Computed values

Task: estimate the DFT-r2SCAN result for tetragonal Ca2Mg5P3N2 (I4/mmm).
Answer: net magnetic moment per f.u. 0.00 μ_B

Task: estimate the DFT-PBEsol result for tetragonal RbV2S2O (P4/mmm).
Answer: net magnetic moment 0.00 μB/formula unit

Q: What does DFT-r2SCAN give for cubic LuAu2Cd (Fm-3m)?
A: The net magnetic moment is 0.00 μB per formula unit.

Q: What does r2SCAN+rVV10 give for trigonal LiHfSe2 (P-3m1)?
A: The net moment is 0.00 μB/formula unit.

Q: What does DFT-r2SCAN give for orthorhombic niobium digermanide (Cccm)?
A: The net moment per formula unit is 0.00 μB.

Q: What does DFT (LDA) give for cubic TiFeNiAl (F-43m)?
A: The total magnetic moment is 0.00 μB/formula unit.

Q: What does DFT-PBEsol give for Ti2Cu (Fd-3m)?
A: The magnetic moment per formula unit is 0.47 μB.

Q: What does DFT-r2SCAN give for orthorhombic CaNiGe2 (Cmcm)?
A: The magnetic moment per formula unit is 0.00 μB.